Simulation summary

wurtzite AlN (space group P63mc) by DFT-PBEsol => volume of the conventional unit cell (4 atoms) 41.85 Å³
Sc8Co2Ru (space group C2/m) by DFT-r2SCAN => volume of the conventional unit cell 440.7 Å³, number of atoms in the cell 22
Mg3WO6 (space group R3) by DFT-r2SCAN => volume of the conventional unit cell (hexagonal axes) 315.0 Å³, number of atoms in the cell 30, volume per atom 10.50 Å³
Ti2V2Ru (space group R-3m) by DFT-PBEsol => volume of the conventional unit cell (hexagonal axes, Z = 3) 210.7 Å³
In4AlAsN2Sb2 (space group Cm) by PET-OMat-S (machine-learned potential) => volume of the conventional unit cell 477.4 Å³, number of formula units Z 2
CoMoCl5 (space group P-1) by r²SCAN+rVV10 => volume of the conventional unit cell 323.5 Å³, number of atoms in the cell 14
SrPbBr4 (space group P4/mmm) by AM05 => volume of the conventional unit cell 198.1 Å³, number of formula units Z 1
Fe (space group I4/mmm) by DFT-r2SCAN => volume of the conventional unit cell 22.84 Å³, number of atoms in the cell 2, volume per atom 11.42 Å³
RuTiV2O8 (space group Imm2) by MACE-MPA-0 (machine-learned potential) => volume of the conventional unit cell 255.0 Å³, number of formula units Z 2
fluorite-type CoSi2 (space group Fm-3m) by DFT-PBEsol => volume of the conventional unit cell (12 atoms) 149.9 Å³
SrV2O6 (space group C2/m) by GAM => volume of the conventional unit cell 299.9 Å³, number of atoms in the cell 18
Hg2Zn3S4Se (space group Cm) by Stillinger-Weber (force field) => volume of the conventional unit cell (20 atoms) 449.2 Å³